Calculated properties

When ZnInTe (Pc) is calculated with r2SCAN+rVV10, the conventional cell volume (48 atoms) is 1332 Å³ and the volume per atom is 27.75 Å³.
We ran r2SCAN+rVV10 on PbGe3TeSe3 (Pm-3m) and found that its conventional cell volume (Z = 1) is 199.8 Å³.